DFT results

W$_{2}$Pr$_{2}$RaO$_{10}$ [Ccce] / DFT (r2SCAN) / volume of the conventional unit cell: 937.2 Å³ / number of atoms in the cell: 60
Ti$_{2}$Hf [P6/mmm] / DFT (PBEsol) / volume of the conventional unit cell: 54.83 Å³ / number of formula units Z: 1 / volume per atom: 18.28 Å³
CsGaTe2 [C2/c] / DFT (PBEsol) / volume of the conventional unit cell (16 atoms): 626.5 Å³
Ta$_{2}$Hf$_{2}$Se$_{2}$TeS$_{5}$ [Cm] / rVV10 / volume of the conventional unit cell: 559.3 Å³ / number of formula units Z: 2
TaKO$_{3}$ [Pm$\bar{3}$m] / DFT (r2SCAN) / volume of the conventional unit cell: 63.55 Å³ / number of atoms in the cell: 5
YKS$_{2}$ [R$\bar{3}$m] / CHGNet 0.3.0 (machine-learned potential) / volume of the conventional unit cell (hexagonal axes): 316.7 Å³ / number of atoms in the cell: 12 / volume per atom: 26.39 Å³
Ru$_{2}$Sc$_{2}$La$_{2}$BaAs$_{2}$O$_{5}$ [I4/mmm] / DFT (r2SCAN) / volume of the conventional unit cell (28 atoms): 448.3 Å³ / volume per atom: 16.01 Å³
AlMnSi [I4/mmm] / optB86b-vdW / volume of the conventional unit cell (Z = 4): 162.9 Å³
Rb$_{2}$Ge$_{2}$S$_{5}$ [C2/c] / r2SCAN+rVV10 / volume of the conventional unit cell (72 atoms): 2046 Å³
CdAuLaCa [F$\bar{4}$3m] / SCAN+rVV10 / volume of the conventional unit cell (Z = 4): 416.8 Å³
Sn$_{5}$S$_{4}$Se [R$\bar{3}$m] / r2SCAN+rVV10 / volume of the conventional unit cell (hexagonal axes): 739.1 Å³ / number of formula units Z: 3
Fe2P-type Pt$_{2}$Ge / BLYP / volume of the conventional unit cell: 154.3 Å³ / number of formula units Z: 3
Mg$_{2}$BaSb$_{2}$ [I4/mmm] / r2SCAN+rVV10 / volume of the conventional unit cell: 304.7 Å³ / number of formula units Z: 2
Li$_{2}$Si$_{6}$O$_{13}$ [Cc] / r2SCAN+rVV10 / volume of the conventional unit cell: 1132 Å³ / number of formula units Z: 4 / volume per atom: 13.48 Å³
Ti$_{2}$HfGeO$_{8}$ [C222] / DFT (PBE) / volume of the conventional unit cell (Z = 2): 294.5 Å³
Na12Cu3Se8 [I-4m2] / r2SCAN+rVV10 / volume of the conventional unit cell: 1138 Å³ / number of atoms in the cell: 46
WZn$_{3}$O$_{5}$ [P3] / DFT (r2SCAN) / volume of the conventional unit cell: 653.4 Å³ / number of atoms in the cell: 54
Zn$_{2}$Gd$_{2}$O$_{5}$ [R$\bar{3}$m] / DFT (r2SCAN) / volume of the conventional unit cell (hexagonal axes, Z = 3): 437.7 Å³ / volume per atom: 16.21 Å³
Co$_{4}$W$_{2}$Ti$_{2}$CaNaGeAs$_{5}$ [Pm] / DFT (r2SCAN) / volume of the conventional unit cell: 276.0 Å³ / number of atoms in the cell: 16
Na2YScS4 [R-3m] / DFT (r2SCAN) / volume of the conventional unit cell (hexagonal axes): 513.1 Å³ / number of formula units Z: 3
GaCo$_{2}$Ti [I4/mmm] / DFT (PBEsol) / volume of the conventional unit cell: 95.22 Å³ / number of formula units Z: 2 / volume per atom: 11.90 Å³
NbZrSi$_{2}$As$_{2}$ [P4mm] / DFT (PBEsol) / volume of the conventional unit cell (6 atoms): 100.2 Å³ / volume per atom: 16.70 Å³
PtSnS$_{2}$Se$_{2}$ [Pm] / DFT (LDA) (remark: doubtful: it relaxed to a cell whose proportions differ from the given one's by over 8%) / volume of the conventional unit cell: 122.3 Å³ / number of atoms in the cell: 6 / volume per atom: 20.38 Å³
PdNiGe2 [Pmn21] / DFT (PBEsol) / volume of the conventional unit cell: 116.5 Å³ / number of formula units Z: 2 / volume per atom: 14.56 Å³